Computed values

tricadmium silicate (Cd3SiO5) [#129], conduction-band electrons by HSE06 with spin–orbit coupling => highest power factor over relaxation time (300 K) 2.3 ×10¹⁰ W/(m K² s), highest power factor over relaxation time (600 K) 6.2 ×10¹⁰ W/(m K² s), highest power factor over relaxation time (900 K) 11 ×10¹⁰ W/(m K² s)
α-zinc sulfate, mobile holes (h⁺) by r²SCAN with spin–orbit coupling => highest power factor over relaxation time (300 K) 19 ×10¹⁰ W/(m K² s), highest power factor over relaxation time (600 K) 32 ×10¹⁰ W/(m K² s), highest power factor over relaxation time (900 K) 36 ×10¹⁰ W/(m K² s)
cadmium hydrazinium sulfate (Cd(N2H5)2(SO4)2) [#2], conduction-band electrons by HSE06 with spin–orbit coupling => highest power factor over relaxation time (300 K) 4.1 ×10¹⁰ W/(m K² s), highest power factor over relaxation time (600 K) 11 ×10¹⁰ W/(m K² s), highest power factor over relaxation time (900 K) 19 ×10¹⁰ W/(m K² s)
CdMgTe2 [#156], mobile holes (h⁺) by r²SCAN with spin–orbit coupling (remark: The undoped crystal's own electrons and holes change the coefficient by 10 μV/K or more up to 10¹⁸ per cm³ at 900 K, and the second set's often at heavier doping and lower temperature too. Those values hang on the gap, and on giving electrons and holes the same relaxation time. r2SCAN usually makes a gap too narrow. HSE06 gives these bands a gap of 1.52 eV) => highest power factor over relaxation time (300 K) 8.1 ×10¹⁰ W/(m K² s), highest power factor over relaxation time (600 K) 20 ×10¹⁰ W/(m K² s), highest power factor over relaxation time (900 K) 35 ×10¹⁰ W/(m K² s)
H4MgRb2 [#62], mobile holes (h⁺) by r²SCAN with spin–orbit coupling => highest power factor over relaxation time (300 K) 9.8 ×10¹⁰ W/(m K² s), highest power factor over relaxation time (600 K) 14 ×10¹⁰ W/(m K² s), highest power factor over relaxation time (900 K) 14 ×10¹⁰ W/(m K² s)
BaH6IrNa [#216], conduction-band electrons by HSE06 with spin–orbit coupling => highest power factor over relaxation time (300 K) 10 ×10¹⁰ W/(m K² s), highest power factor over relaxation time (600 K) 28 ×10¹⁰ W/(m K² s), highest power factor over relaxation time (900 K) 47 ×10¹⁰ W/(m K² s)
cesium tribromide (CsBr3) [#62], mobile holes (h⁺) by r²SCAN with spin–orbit coupling => highest power factor over relaxation time (300 K) 10 ×10¹⁰ W/(m K² s), highest power factor over relaxation time (600 K) 11 ×10¹⁰ W/(m K² s), highest power factor over relaxation time (900 K) 9.2 ×10¹⁰ W/(m K² s)
Ag3CuS2 [I41/a], electrons by HSE06 with spin–orbit coupling => highest power factor over relaxation time (300 K) 8.8 ×10¹⁰ W/(m K² s), highest power factor over relaxation time (600 K) 26 ×10¹⁰ W/(m K² s), highest power factor over relaxation time (900 K) 45 ×10¹⁰ W/(m K² s)